Simulation summary

Within DFT-r2SCAN, InZnAgLa in F-43m, no. 216 is found to have a number of electrons in occupied 3d states per Zn atom of 9.9, a DOS-weighted average of E − E_F over occupied Zn 3d states of -7.65 eV, a number of electrons in occupied 5s states per In atom of 1.3, a DOS-weighted average of E − E_F over occupied In 5s states of -5.85 eV, a number of electrons in occupied 5p states per In atom of 2.6 and a DOS-weighted average of E − E_F over occupied In 5p states of -2.39 eV.
Within DFT-r2SCAN, Ga2BaGeS6 in P1, no. 1 is found to have a number of electrons in occupied 5p states per Ba atom of 6.0, a band center ε_5p − E_VBM of occupied Ba states of -12.34 eV, a number of electrons in occupied 4s states per Ga atom of 1.0, a band center ε_4s − E_VBM of occupied Ga states of -7.28 eV, a number of electrons in occupied 4p states per Ga atom of 1.7 and a number of electrons in occupied 4s states per Ge atom of 1.2.